Computed values

crystal; space group; functional; shortest Pd–Pd distance [angstrom]; distance between the nearest tantalum and palladium atoms [angstrom]; distance between the nearest magnesium and palladium atoms [angstrom]
Pd9TaMg2; P4/mmm, #123; DFT (r2SCAN); 2.73; 2.73; 2.76